Simulation summary

| Compound | Symmetry | Method | Average volume per atom [Å³ per atom] |
|---|---|---|---|
| C12H8Cl2N2O5 | Cc, monoclinic | r2SCAN+rVV10 | 10.3 |